Simulation summary

monoclinic Ba3Ga2As4 (C2/m) by r2SCAN+rVV10 → real part of the dielectric constant at a wavelength of 633 nm 13, imaginary part of the dielectric function at 633 nm 7.4
LaRh2GeP (P4/nmm) by r²SCAN → real part of the dielectric constant at a wavelength of 633 nm -0.91, imaginary part of the dielectric function at 633 nm 12
monoclinic La3Pd2Au4 (C2/m) by r²SCAN → real part of the dielectric constant at a wavelength of 633 nm -0.92, imaginary part of the dielectric function at 633 nm 7.9
monoclinic Hf2Pd3Zn2 (C2/m) by r²SCAN → real part of the dielectric constant at a wavelength of 633 nm -4.1, imaginary part of the dielectric function at 633 nm 16
cubic Ba3SbO (Pm-3m) by r2SCAN+rVV10 → real part of the dielectric constant at a wavelength of 633 nm 3.7, imaginary part of the dielectric function at 633 nm 1.3
SrIrGa (P4/nmm) by r²SCAN → real part of the dielectric constant at a wavelength of 633 nm -2.2, imaginary part of the dielectric function at 633 nm 17
ICl5 (Pm) by r2SCAN+rVV10 → real part of the dielectric constant at a wavelength of 633 nm 2.7, imaginary part of the dielectric function at 633 nm 1.8
cubic MgPd6Pt (Fm-3m) by r²SCAN → real part of the dielectric constant at a wavelength of 633 nm -15, imaginary part of the dielectric function at 633 nm 13
rhombohedral Sc2Al3Ge (R-3m) by r²SCAN → real part of the dielectric constant at a wavelength of 633 nm 2.9, imaginary part of the dielectric function at 633 nm 35
tetragonal Ba3Ta2O7 (I4/mmm) by r²SCAN → real part of the dielectric constant at a wavelength of 633 nm -0.49, imaginary part of the dielectric function at 633 nm 0.34
Rb4TlBr6 (P4/mnc) by r2SCAN+rVV10 → real part of the dielectric constant at a wavelength of 633 nm 2.1, imaginary part of the dielectric function at 633 nm 1.1
tetragonal Y5Zn4In (P4/mmm) by r²SCAN → real part of the dielectric constant at a wavelength of 633 nm 1.8, imaginary part of the dielectric function at 633 nm 20
trigonal Au2Zn3 (P-3m1) by r²SCAN → real part of the dielectric constant at a wavelength of 633 nm -6.7, imaginary part of the dielectric function at 633 nm 19
tetragonal MgW2Ir3 (P4/mmm) by r²SCAN → real part of the dielectric constant at a wavelength of 633 nm 6.7, imaginary part of the dielectric function at 633 nm 27
orthorhombic Cu3Au2Zn3 (Pmmm) by r²SCAN → real part of the dielectric constant at a wavelength of 633 nm -12, imaginary part of the dielectric function at 633 nm 4.3
tetragonal HfRhPt6 (P4/mmm) by r²SCAN → real part of the dielectric constant at a wavelength of 633 nm 3.6, imaginary part of the dielectric function at 633 nm 31